r2SCAN+rVV10 gives a self-localized hole in rubidium yttrium sulfide RbYS2 [R-3m, No. 166] (remark: no self-trapped carrier was found) a polaron stabilization energy of 0.00 eV.
r2SCAN+rVV10 gives a small electron polaron in rubidium protactinium sulfide RbPaS3 [Pm-3m, No. 221] a polaron stabilization energy of 0.21 eV, an energy level below the conduction band minimum of 0.56 eV, a distortion energy E_dist of 0.35 eV and a hopping activation energy E_a of 0.12 eV.